[optB86b-vdW] BiRuIrTeSeS [P21]: atomic volume = 20 Å³ per atom
[revTPSS] Mg4HfGeO8 [F-43m]: atomic volume = 11 Å³ per atom
[r2SCAN] vanadium gallium carbide V4GaC2 [Cmcm]: atomic volume = 11 Å³ per atom
[PBEsol] strontium gold copper silicide SrAuCuSi2 [I-4m2]: atomic volume = 18 Å³ per atom